Formula	Symmetry	Theory	Cohesive energy with spin-orbit coupling [eV/atom]
cubic HfMg2Pt	F-43m	DFT-r2SCAN	4.22
monoclinic O8TaTi2Y	C2/m	DFT-r2SCAN	6.98
LiOsO3	R-3c	DFT-r2SCAN	5.09
monoclinic CuPt2S4	P2/m	DFT-r2SCAN	4.14